DFT results

compound, symmetry, theory, result, experiment
PtPd8Ge2, "C2/m, No. 12", DFT (r2SCAN), energy above hull 35 meV/atom; cohesive energy 4.50 eV/atom; states at Fermi level 0.53 per eV per atom; unenhanced Sommerfeld coefficient 13.8 mJ/(mol K²); density 11.98 g/cm³; formation energy with spin-orbit coupling -0.294 eV/atom, -
Al2MnTi6, "P-62m, No. 189", DFT (r2SCAN), energy above hull 83 meV/atom; cohesive energy 4.49 eV/atom; states at Fermi level 0.84 per eV per atom; unenhanced Sommerfeld coefficient 17.82 mJ/(mol K²); density 4.44 g/cm³, -
Al2NbTa2, "P4/mbm, No. 127", DFT (r2SCAN), energy above hull 72 meV/atom; cohesive energy 6.18 eV/atom; states at Fermi level 0.31 per eV per atom; unenhanced Sommerfeld coefficient 3.70 mJ/(mol K²); density 10 g/cm³; formation energy with spin-orbit coupling -0.272 eV/atom, -
Sn2SeS, "R3m, No. 160", r2SCAN+rVV10, energy above hull 107 meV/atom; cohesive energy 3.57 eV/atom; states at Fermi level 0.03 per eV per atom; unenhanced Sommerfeld coefficient 0.32 mJ/(mol K²); density 5.19 g/cm³; formation energy with spin-orbit coupling -0.384 eV/atom, -
In8AgMg2, "P4/mmm, No. 123", DFT (r2SCAN), energy above hull 37 meV/atom; cohesive energy 2.36 eV/atom; states at Fermi level 0.40 per eV per atom; unenhanced Sommerfeld coefficient 10.2 mJ/(mol K²); density 6.65 g/cm³, -
Ir3Ru2Fe, "P21/m, No. 11", DFT (r2SCAN), energy above hull 77 meV/atom; cohesive energy 6.46 eV/atom; states at Fermi level 0.94 per eV per atom; unenhanced Sommerfeld coefficient 13.32 mJ/(mol K²); density 16.91 g/cm³; formation energy with spin-orbit coupling -0.031 eV/atom, -
Pt8Te, "I4/mmm, No. 139", DFT (r2SCAN), energy above hull 118 meV/atom; cohesive energy 5.27 eV/atom; states at Fermi level 0.94 per eV per atom; unenhanced Sommerfeld coefficient 19.98 mJ/(mol K²); density 19.5 g/cm³; formation energy with spin-orbit coupling 0.062 eV/atom, -
Zn5AuTi4, "C2/m, No. 12", DFT (r2SCAN), energy above hull 83 meV/atom; cohesive energy 3.20 eV/atom; states at Fermi level 0.59 per eV per atom; unenhanced Sommerfeld coefficient 14.0 mJ/(mol K²); density 7.68 g/cm³; formation energy with spin-orbit coupling -0.255 eV/atom, -
Sn4Pd3Ir, "Pm, No. 6", DFT (r2SCAN), energy above hull 2 meV/atom; cohesive energy 4.50 eV/atom; states at Fermi level 0.26 per eV per atom; unenhanced Sommerfeld coefficient 4.80 mJ/(mol K²); density 10.64 g/cm³; formation energy with spin-orbit coupling -0.433 eV/atom, -
Zr5NbPd4, P4/mmm, DFT (r2SCAN), energy above hull 89 meV/atom; cohesive energy 5.60 eV/atom; states at Fermi level 0.96 per eV per atom; unenhanced Sommerfeld coefficient 22.7 mJ/(mol K²); density 8.55 g/cm³, -
Hf3TiBi2P2, P3m1, DFT (r2SCAN), energy above hull 16 meV/atom; cohesive energy 5.28 eV/atom; states at Fermi level 0.26 per eV per atom; unenhanced Sommerfeld coefficient 4.88 mJ/(mol K²); density 10.69 g/cm³; formation energy with spin-orbit coupling -0.886 eV/atom, -
Cu10Ni2La, "Fmmm, No. 69", DFT (r2SCAN), energy above hull 43 meV/atom; cohesive energy 4.07 eV/atom; states at Fermi level 0.51 per eV per atom; unenhanced Sommerfeld coefficient 15.7 mJ/(mol K²); density 8.69 g/cm³, -
CrMnB, C2/m, DFT (r2SCAN), energy above hull 63 meV/atom; cohesive energy 4.55 eV/atom; states at Fermi level 0.49 per eV per atom; unenhanced Sommerfeld coefficient 3.45 mJ/(mol K²); density 6.88 g/cm³, -
AgPd2Hf2, "P4/mbm, No. 127", DFT (r2SCAN), energy above hull 76 meV/atom; cohesive energy 5.25 eV/atom; states at Fermi level 0.69 per eV per atom; unenhanced Sommerfeld coefficient 8.10 mJ/(mol K²); density 12.23 g/cm³; formation energy with spin-orbit coupling -0.495 eV/atom, -
tricopper silicide (Cu3Si), "P63/mmc, No. 194", DFT (r2SCAN), energy above hull 24 meV/atom; cohesive energy 4.14 eV/atom; states at Fermi level 0.25 per eV per atom; unenhanced Sommerfeld coefficient 2.36 mJ/(mol K²); density 7.80 g/cm³, -
PdI2Br, Pmmn, r2SCAN+rVV10, energy above hull 49 meV/atom; cohesive energy 2.42 eV/atom; states at Fermi level 0.74 per eV per atom; unenhanced Sommerfeld coefficient 6.92 mJ/(mol K²); density 6.18 g/cm³; formation energy with spin-orbit coupling -0.218 eV/atom, -
ThSi2-type yttrium disilicide (YSi2), -, DFT (r2SCAN), energy above hull 78 meV/atom; cohesive energy 5.05 eV/atom; states at Fermi level 0.41 per eV per atom; unenhanced Sommerfeld coefficient 2.91 mJ/(mol K²); density 4.19 g/cm³, "density 4.39 g/cm³ (tetragonal, theoretical density)"
Zn4Cu4Ni, "I4/mmm, No. 139", DFT (r2SCAN), energy above hull 43 meV/atom; cohesive energy 2.99 eV/atom; states at Fermi level 0.34 per eV per atom; unenhanced Sommerfeld coefficient 7.20 mJ/(mol K²); density 8.66 g/cm³, -
6H-perovskite Ir2NiBa3O9, -, DFT (r2SCAN), energy above hull 16 meV/atom; cohesive energy 5.25 eV/atom; states at Fermi level 0.48 per eV per atom; unenhanced Sommerfeld coefficient 16.8 mJ/(mol K²); density 8.16 g/cm³; formation energy with spin-orbit coupling -1.893 eV/atom, -
Ag5Al3, C2/m, DFT (r2SCAN), energy above hull 19 meV/atom; cohesive energy 3.17 eV/atom; states at Fermi level 0.24 per eV per atom; unenhanced Sommerfeld coefficient 4.56 mJ/(mol K²); density 7.82 g/cm³, -
Fe5Mn5Si6, "Amm2, No. 38", DFT (r2SCAN), energy above hull 10 meV/atom; cohesive energy 4.56 eV/atom; states at Fermi level 0.55 per eV per atom; unenhanced Sommerfeld coefficient 20.6 mJ/(mol K²); density 6.24 g/cm³, -
Sn2PdCa2, "P4/mbm, No. 127", DFT (r2SCAN), energy above hull 89 meV/atom; cohesive energy 3.68 eV/atom; states at Fermi level 0.24 per eV per atom; unenhanced Sommerfeld coefficient 2.85 mJ/(mol K²); density 5.52 g/cm³; formation energy with spin-orbit coupling -0.720 eV/atom, -
Ba2Sr2Au3, I213, DFT (r2SCAN), energy above hull 24 meV/atom; cohesive energy 3.26 eV/atom; states at Fermi level 0.65 per eV per atom; unenhanced Sommerfeld coefficient 10.78 mJ/(mol K²); density 7.21 g/cm³; formation energy with spin-orbit coupling -0.698 eV/atom, -
Zn4PtMn, "P21/m, No. 11", DFT (r2SCAN), energy above hull 38 meV/atom; cohesive energy 2.78 eV/atom; states at Fermi level 0.28 per eV per atom; unenhanced Sommerfeld coefficient 3.96 mJ/(mol K²); density 10.1 g/cm³; formation energy with spin-orbit coupling -0.303 eV/atom, -